Simulation summary

We ran DFT (r2SCAN) on the ZrW2–Ge(111) interface and found that its γ_int is 0.24 J m-2.
When the Sn–GaN(000-1) interface is calculated with DFT (r2SCAN), the γ_int is 0.94 J m-2.
When the Rh2P–CdSe(10-10) interface is calculated with DFT (r2SCAN), the γ_int is 1.36 J m-2.
We ran DFT (r2SCAN) on the ScGa2–SiGe(100) interface and found that its γ_int is 0.57 J m-2.
When the HfGa2–6H-SiC(0001) interface is calculated with DFT (r2SCAN), the γ_int is 1.91 J m-2.
We ran DFT (r2SCAN) on Er on ZnS(001) and found that its γ_int is -3.79 J m-2.
When the Zr3Si2–diamond(100) interface is calculated with DFT (r2SCAN), the γ_int is 3.32 J m-2.
We ran DFT (r2SCAN) on the TaPd2–SiGe(110) interface and found that its γ_int is 0.23 J m-2.